DFT results

r2SCAN+rVV10 predicts that a (101)-oriented KSn2Br5 surface [I4/mcm] (outermost layer half a layer of Br, subsurface Br and Sn) has an outward displacement of the outermost Br atoms relative to the slab centre of 0.07 Å.
r2SCAN meta-GGA predicts that a (0001)-oriented SrAgAs surface [P6_3/mmc] (outermost layer half a layer of Sr, subsurface AgAs) (remark: The ionisation energy lies outside the usual range, so it may be wrong) has an outward displacement of the outermost Sr atoms relative to the slab centre of -0.41 Å.
r2SCAN+U gives a (11-1)-oriented Fe2O(SO4)2 surface [C2/m] (outermost layer O (out of OS), subsurface O, S (out of OS) and O) an outward displacement of the outermost O atoms relative to the slab centre of 0.01 Å.
r2SCAN meta-GGA gives a (112)-oriented HfNiPtCu surface [I-4m2] (outermost layer HfNiPtCu, subsurface HfNiPtCu) an outward displacement of the outermost Pt atoms relative to the slab centre of -0.01 Å, an outward displacement of the outermost Cu atoms relative to the slab centre of 0.02 Å, an outward displacement of the outermost Ni atoms relative to the slab centre of -0.09 Å and an outward displacement of the outermost Hf atoms relative to the slab centre of -0.04 Å.
r2SCAN meta-GGA predicts that the (100) surface of rock-salt LaN [Fm-3m] (ending in LaN over LaN) has an outward displacement of the outermost La atoms relative to the slab centre of -0.07 Å and an outward displacement of the outermost N atoms relative to the slab centre of -0.23 Å.
r2SCAN meta-GGA gives a (010)-oriented BiIn2IrO8 surface [Cmmm] (outermost layer 2 O, subsurface BiIn2IrO4) an outward displacement of the outermost O atoms relative to the slab centre of 0.06 Å.
r2SCAN+U gives the (100) surface of BaMnF4 [Cmc21] (ending in BaMnF4 over BaMnF4) an outward displacement of the outermost Mn atoms relative to the slab centre of -0.07 Å and an outward displacement of the outermost Ba atoms relative to the slab centre of -0.16 Å.
r2SCAN meta-GGA gives a (010)-oriented orthorhombic CaGe2O5 surface (outermost layer half a layer of Ge2O2, subsurface O) an outward displacement of the outermost Ge atoms relative to the slab centre of -0.39 Å and an outward displacement of the outermost O atoms relative to the slab centre of -0.51 Å.